Ca2P2S6 [R-3] by r2SCAN+rVV10 → valence-band separation E_v1 − E_v2 0.10 eV
Th3P2N2 [R-3m, rhombohedral] by r2SCAN → valence-band separation E_v1 − E_v2 0.10 eV
AgLa2KS4 [Cmcm, orthorhombic] by r2SCAN+rVV10 → valence-band separation E_v1 − E_v2 0.03 eV
Ba2Sn3Sb6 [Pnma] by r2SCAN+rVV10 → valence-band separation E_v1 − E_v2 0.00 eV
Hg2TlCsSe4 [I222, orthorhombic] by r2SCAN+rVV10 → valence-band separation E_v1 − E_v2 0.02 eV
MoO2(HPO4)·H2O [P2_1/m, monoclinic] by r2SCAN+rVV10 → valence-band separation E_v1 − E_v2 0.19 eV
TmHo2K3Se6 [C2/m, monoclinic] by r2SCAN+rVV10 → valence-band separation E_v1 − E_v2 0.00 eV
Rb3NdAc2Te6 [C2/m] by r2SCAN+rVV10 → valence-band separation E_v1 − E_v2 0.00 eV
MgSnP2O7 [P-1] by r2SCAN → valence-band separation E_v1 − E_v2 0.78 eV
In10PtS10 [Pbam, orthorhombic] by r2SCAN+rVV10 → valence-band separation E_v1 − E_v2 0.00 eV
ordered Mg0.5Cd0.5S [P-4m2, tetragonal] by r2SCAN → valence-band separation E_v1 − E_v2 0.00 eV
BaF4 [P21/m] by r2SCAN → valence-band separation E_v1 − E_v2 0.00 eV
KRbTeF6 [P3, trigonal] by r2SCAN → valence-band separation E_v1 − E_v2 1.77 eV
Li3Rh3GeO8 [R-3m] by r2SCAN → valence-band separation E_v1 − E_v2 0.05 eV
perovskite holmium cobaltite by r2SCAN+U → valence-band separation E_v1 − E_v2 0.00 eV
Rb3Ca2Br2Cl5 [I4/mmm] by r2SCAN+rVV10 → valence-band separation E_v1 − E_v2 0.00 eV
sodium triniobate (NaNb3O8) [Ibam, orthorhombic] by r2SCAN → valence-band separation E_v1 − E_v2 0.00 eV
K5TlCO3Se3 [P-1, triclinic] by r2SCAN → valence-band separation E_v1 − E_v2 0.04 eV
Au3Rb2CsSb2 [R-3m, rhombohedral] by r2SCAN+rVV10 → valence-band separation E_v1 − E_v2 0.17 eV
Sr2OTe [P4/nmm, tetragonal] by r2SCAN+rVV10 → valence-band separation E_v1 − E_v2 0.04 eV
C8H5Cl2NO [P2_1/c, monoclinic] by r2SCAN+rVV10 → valence-band separation E_v1 − E_v2 0.00 eV
K4Tb3HoS8 [R-3m] by r2SCAN+rVV10 → valence-band separation E_v1 − E_v2 0.00 eV
C19H12N2O2 [C2221] by r2SCAN+rVV10 → valence-band separation E_v1 − E_v2 0.00 eV
Rb2PbZnO4 [I-4] by r2SCAN → valence-band separation E_v1 − E_v2 0.43 eV